First-principles data

When YMnW2O8 in P1 is calculated with r2SCAN+U, the E_hull is 70 meV/atom and the ρ is 7.05 g/cm³.